DFT results

Compound; Space group; Method; Remark; Result
tetragonal intermetallic MnGa3; P42/mnm, no. 136; r²SCAN; -; "cell volume 265.4 Å³; number of atoms in the cell 16"
trigonal La1 Na1 O8 S1 Se1; P3m1, no. 156; r²SCAN; -; cell volume (12 atoms) 181.1 Å³
tetragonal Ba2O (barium oxide); P4/nmm, no. 129; SevenNet-l3i5 (machine-learned potential); doubtful: it relaxed to a cell whose proportions differ from the given one's by over 8%; cell volume (Z = 2) 247.8 Å³
tetragonal Cu3 Sb1 Se4; I-42m, no. 121; vdW-DF2; -; "cell volume 414.9 Å³; number of formula units Z 2"
orthorhombic scandium monogermanide; Cmcm, no. 63; r²SCAN; -; "cell volume 152.4 Å³; number of formula units Z 4; volume per atom 19.06 Å³"
cubic BAs; F-43m; LDA; -; "cell volume 105.8 Å³; number of atoms in the cell 8; volume per atom 13.23 Å³"
Na6BiNb5F36; P1; optB86b-vdW; -; cell volume (Z = 1) 702.2 Å³
monoclinic ZrNbO4 (zirconium niobium oxide); C2/m, no. 12; r²SCAN+D3(BJ); -; "cell volume 334.2 Å³; number of formula units Z 4"